{"compound": "Ga7Te10", "space_group": "R32", "method": "r²SCAN+rVV10", "rate of change of the band gap with pressure [meV/GPa]": -19.0, "calculated hydrostatic deformation potential of the gap (dE_g/dlnV) [eV]": 0.48, "calculated volume deformation potential of the minimum direct band gap [eV]": 0.43, "bulk modulus (K) [GPa]": 25.1}
{"compound": "Ta2RhCu", "space_group": "P4mm", "method": "r²SCAN", "5d-projected electron count per Ta site in the occupied bands": 3.9, "centroid of the occupied Ta 5d PDOS (EF = 0) [eV]": -2.89, "4d-projected electron count per Rh site in the occupied bands": 8.3, "centroid of the occupied Rh 4d PDOS (EF = 0) [eV]": -3.22, "3d-projected electron count per Cu site in the occupied bands": 9.6, "centroid of the occupied Cu 3d PDOS (EF = 0) [eV]": -3.78}
{"compound": "Cs2AuF", "space_group": "R-3m", "method": "GGA-PBEsol", "B0 [GPa]": 16}
{"compound": "Ir3Fe", "space_group": "Fmmm", "method": "mBEEF", "remark": "doubtful", "cell volume per atom [A^3/atom]": 13.2}